DFT results

## Mg6NbO8 (space group Fm-3m)
a learned potential, which relaxed it where DFT didn't results
MLIP-relaxed volume: 10.21 Å³ per atom
E_form (relaxed and evaluated with an ML potential): -2.919 eV atom⁻¹
energy above hull (E_hull) from relaxation with only a machine learning interatomic potential: 147 meV per atom

## Ge5Sb2Te5 (space group Cm)
r2SCAN+D4 results
mass per unit volume: 6.03 g/cm3

## 2H delafossite copper(I) gallium oxide
LDA+U results
remark: doubtful
directionally averaged hole effective mass (harmonic mean): 2.351 m₀

## ScInAlN3 (space group P3m1)
GGA-PBEsol results
lowest ω_opt(Γ) (< 0 if imaginary): 131.9 cm⁻¹
⟨ε∞⟩: 8.224
Tr(κL)/3 at 300 K: 9.008 W/m-K
in-plane (⊥ c) lattice thermal conductivity at 300 K: 9.698 W/m-K
κL along the c axis at 300 K: 7.627 W/m-K
average κL at 300 K (isotopically pure): 9.013 W/m-K

## EuBr3 (europium tribromide) (space group Cmcm)
r2SCAN meta-GGA results
formation energy: -1.83 eV atom⁻¹
measured: formation enthalpy = -799 kJ/mol

## Na4SiSe4 (space group P42/nmc)
r2SCAN+rVV10 results
net spin moment: 0.00 μ_B/atom

## Ag2SnBr6 (space group P-31m)
r2SCAN+rVV10 results
mass per unit volume: 5.15 g/cm3
energy relative to competing phases: -7 meV per atom
cohesive energy: 2.69 eV atom⁻¹

## CsTaTe3 (space group P63/mmc)
HSEsol results
mass per unit volume: 6.41 g/cm3
energy relative to competing phases: 19 meV per atom

## TaSe4 (space group Cccm)
r2SCAN meta-GGA results
optical transmission window width above the lowest-energy plasmon: 0.14 eV
spectral width of the hyperbolic region: 0.33 eV
chroma C*: 9
CIELAB L*: 59
red–green coordinate a*: -9
b* color value (+ yellow, − blue): 2

## Rb3AuSn4 (space group Imm2)
r2SCAN+rVV10 results
formation energy: -0.35 eV atom⁻¹

## Ca2As (space group I4/mmm)
PET-OMAD-S (machine-learned potential) results
shear modulus (VRH average): 31.55 GPa
E_Hill: 75.41 GPa
single-crystal elastic constant C11: 75.85 GPa
single-crystal elastic constant C12: 13.61 GPa
single-crystal elastic constant C13: 21.57 GPa
single-crystal elastic constant C33: 115.3 GPa

## Ca3Au4 (space group R-3)
r2SCAN meta-GGA results
V/N: 23.2 Å³ per atom